Computed values

DFT (r2SCAN) run on CrNb3S6 (P6322) finished: zz component of the Cr electric-field-gradient tensor in its principal axis system = -2.19 ×10²¹ V/m², η of the EFG at Cr = 0.00, absolute value of eQV_zz/h at the chromium nucleus = 7.94 MHz, highest NQR transition frequency for Cr = 3.97 MHz, zz component of the S electric-field-gradient tensor in its principal axis system = 3.64 ×10²¹ V/m², η of the EFG at S = 0.22
DFT (r2SCAN) run on La3Rh4In7 (C2/m) finished: electronic density of states at the Fermi level N(E_F) = 0.50 per eV per atom
DFT (r2SCAN) run on Au14SbAs (Amm2) finished: formation energy from the elements = 0.09 eV/atom
hybrid DFT (HSE06) run on In2Ge2O7 (Fd-3m), chlorine substitutional on oxygen, Wyckoff position 48f (0.42, 0.12, 0.12) (remark: further charges may be stable) finished: (+/0) CTL above the VBM = 3.09 eV, (+/0) CTL below the CBM = 0.00 eV
r2SCAN+U run on FeScRuO5 (C2/m) finished: site magnetic moment (max.) = 3.79 Bohr magnetons, magnetisation μ_0M = 0.00 T, energy of the lowest non-ferromagnetic order relative to the ferromagnetic state = -34 meV per magnetic atom
DFT (r2SCAN) run on Tl2AcMnO6 (P1) finished: hole eff. mass (13° from [110]) = 3.5 m_e, hole mass 12° off the c-axis = 11 m_e
DFT (r2SCAN) run on (10-10)-oriented Zr2V3Ru surface (P63/mmc), 4.5 Å slab finished: avg. NN distance r_NN = 2.547 Å, film thickness measured between the outermost atomic centers = 2.906 Å, shortest nearest-neighbor distance = 2.377 Å
DFT (r2SCAN) run on BaAu10Al2 (Fmmm) finished: unscreened plasma frequency = 4.25 eV, v_F,rms = 7.61 ×10⁵ m/s, resistivity–mean free path product (ρλ) = 22.1 ×10⁻¹⁶ Ω m², min. plasma freq. = 3.85 eV, largest principal plasma frequency = 4.49 eV, figure of merit ρλ along the optimal transport axis = 19.1 ×10⁻¹⁶ Ω m²
DFT (r2SCAN) run on CaAg6Al2 (P4/mmm) finished: density = 7.10 g/cm^3, energy relative to competing phases = 68 meV atom⁻¹, E_coh = 3.06 eV/atom, density of states at the Fermi level = 0.34 per eV per atom
SevenNet-0+D3(BJ) (machine-learned potential) run on stannite Cu2ZnGeSe4 (I-42m), -1% biaxial strain in the (100) plane finished: ΔE vs. the undeformed cell = 0.631 meV atom⁻¹, mean in-plane stress (negative in compression) = -0.468 GPa
r2SCAN+U run on calcite-type MnCO3 finished: max. atomic-sphere spin moment m_s = 4.31 Bohr magnetons, average spin splitting in the highest 1 eV of occupied states = 0.014 eV, average spin splitting within 1 eV above the conduction band minimum = 0.015 eV, E(best non-AM order) − E(best AM order) = 3.5 meV per magnetic atom [experiment: ordered moment = 5 μB (calcite, for Mn)]
HSE06+D3, of the electrons alone, at long wavelengths run on Ga2SiTe (I-42d) finished: birefringence Δn = 0.030, n = 3.359
r2SCAN+rVV10 run on R-3 Ba2BiSbO6(10-14) with a Fm-3m Al(110) overlayer, fit 2 finished: shortest nearest-neighbour distance across the interface = 1.75 Å, interfacial dipole = 0.476 eV
r2SCAN+rVV10 run on α-RhBi4 finished: modulus of elasticity in shear = 15.2 GPa, modulus of elasticity in tension = 41.1 GPa, Poisson ratio (ν) = 0.35, density = 11.1 g/cm^3, bulk modulus of elasticity = 46.4 GPa, A^U = 1.8 [experiment: density = 11 g/cm³ (α, X-ray)]
DFT (r2SCAN) run on La5Ir2Sn (I4/mcm) finished: density of states at the Fermi energy including spin-orbit interaction = 0.88 per eV per atom
DFT (r2SCAN) run on (100)-oriented NbNi4 surface (Imma), 7.6 Å slab finished: DOS near E_F (about ±0.2 eV) = 0.960 states/eV per atom
DFT (r2SCAN) run on Ti6Fe5Pt (Cmmm) finished: site-resolved magnetic moment (Pt) = 0.13 Bohr magnetons
DFT (PBEsol) run on ScOF (Pnma) finished: G_Hill = 68.77 GPa, E_Hill = 177.4 GPa, ν_H = 0.290, longitudinal wave velocity of the polycrystalline aggregate = 7.618 km/s, transverse elastic wave velocity in the polycrystal = 4.144 km/s
DFT (r2SCAN) run on Zr2Si2TeS (P4mm) finished: Re(ε) at 633 nm = 9.1, imaginary dielectric function ε_2(633 nm) = 13
DFT (r2SCAN) run on Ba2PdAl3 (P63/mmc) finished: interband ε_2 at 3 eV = 14, interband ε_2 at 5 eV = 5.5
mBEEF run on CdAs2 (I4122), (110) biaxial strain, ε_∥ = +2%, ε_⊥ = 0 finished: calculated band gap E_g = 0.38 eV [experiment: unstrained CdAs2 (I4122): band gap = 1.0 eV (approximate value, crystalline)]
r2SCAN-L run on orthorhombic CrB finished: DOS near E_F (about ±0.2 eV) = 0.657 states/eV per atom, avg. Fermi velocity v_F = 3.348 10⁵ m/s
r2SCAN+rVV10 run on NiPS3 (R-3) finished: net spin moment = 0.00 μ_B/atom
DFT (LDA) run on Pb8Se5STe2 (F222) (remark: doubtful: it includes the strain energy of another functional's geometry) finished: formation energy from the elements = -0.53 eV/atom
DFT (r2SCAN) run on NiPd2Zn3 (P4/mmm) finished: phonon energy at which the cumulative resistivity at 77 K reaches 50% of its total = 12 meV
DFT (r2SCAN) run on Ir2Cd3 (P-3m1) finished: calculated band gap E_g = 0.00 eV
PBEsol+SOC run on MgGeO3 ilmenite, phosphorus substitutional on magnesium, 1 out of 8 finished: total spin moment m_s of the cell = 0.999 Bohr magnetons, highest spin magnetic moment among all atomic sites = 0.338 Bohr magnetons, largest orbital moment magnitude on any atom = 0.000 Bohr magnetons
DFT (r2SCAN) run on Mg3SeS2 (Cc), at a temperature of 300 K finished: Λ_median of heat-carrying phonons = 100 nm, median speed of heat-carrying phonons = 3.0 km/s, median τ_ph (heat carriers) = 32 ps
r2SCAN + spin-orbit coupling run on Cu2ZnSnSe3S (P1) (remark: The undoped crystal's own electrons and holes change the coefficient by 10 μV/K or more up to 10¹⁸ per cm³ at 300 K, up to 10¹⁹ at 600 K and up to 10²⁰ at 900 K, and the second set's often at heavier doping and lower temperature too. Those values, of which some even have their sign reversed, hang on the gap, and on giving electrons and holes the same relaxation time. r2SCAN usually makes a gap too narrow. HSE06 gives these bands a gap of 0.86 eV) finished: intrinsic σ/τ at room temperature = 0.040 ×10¹⁸ per Ω m s, intrinsic σ/τ at 600 K = 0.55 ×10¹⁸ per Ω m s, intrinsic σ/τ at 900 K = 1.6 ×10¹⁸ per Ω m s
DFT (r2SCAN) run on alpha-Pa finished: interband ε_2 at 0.5 eV = 95, interband ε_2 at 0.75 eV = 65, interband ε_2 at 1 eV = 76, interband ε_2 at 1.25 eV = 61, interband ε_2 at 1.5 eV = 47, interband ε_2 at 2 eV = 27
r2SCAN with HSE06 band edges run on ZnSO4 (Pnma), chlorine substitutional on oxygen, 4c site at fractional coordinates (0.13, 0.25, 0.77), growth optimized for forming this defect (remark: By its imaginary polar vibration the perfect crystal would distort at 0 K, and these numbers are for the undistorted form) finished: formation energy (E_F = E_g/2) = 2.24 eV
MACE-MPA-0 (machine-learned potential) run on ScZrRuAu (P4mm) finished: mean atomic volume = 18.6 Å³/atom